Computed values

* YScIn$_2$N$_4$ [P4mm], -3% uniaxial deformation along [001]: DFT (PBEsol) volume 12.6 Å³/atom
* C12H8N2Te4 [P-1], +1% biaxial strain in the (001) plane: rVV10 volume 13.3 Å³/atom
* Ag$_7$S$_2$ClF$_2$ [Imm2]: r2SCAN meta-GGA volume 18.0 Å³/atom
* Ni$_2$O(SO$_4$) [C2/m]: r²SCAN+U volume 12.1 Å³/atom
* Tl$_2$Np$_2$TiSe$_6$ [C2/m]: r²SCAN+rVV10 volume 29.4 Å³/atom
* Se2S [C2/m]: r²SCAN+rVV10 volume 23.8 Å³/atom
* CsCdBi [P4/nmm]: PET-MAD-S 1.6 (machine-learned potential) volume 39.0 Å³/atom
* Bi$_4$O$_4$TeS [Cmmm]: OFR2 volume 18.8 Å³/atom
* YGe$_2$ [Fddd]: PET-OMAD-S (machine-learned potential) volume 21.1 Å³/atom
* OsB [P$\bar{6}$m2]: r2SCAN meta-GGA volume 10.3 Å³/atom
* Cs$_3$RbPb$_5$Po(CO$_3$)$_4$F$_4$ [R3m]: PBE0 volume 20.4 Å³/atom
* Ru$_2$AlSi [Fm$\bar{3}$m], -0.5% uniaxial deformation along [110]: DFT (PBEsol) volume 12.6 Å³/atom